Task: estimate the r²SCAN result for VSc$_{3}$O$_{6}$(21$\bar{3}$1) (R$\bar{3}$) (remark: may be polar).
Answer: E$_{surf}$ 1.41 J m⁻²